We ran r²SCAN+U on RbRa2Ni2F9 in R3m (at 300 K) and found that its lattice thermal conductivity along the a axis is 1.4 W/m·K, its phonon thermal conductivity along b is 1.4 W/m·K and its κ<sub>L</sub>,c is 1.1 W/m·K.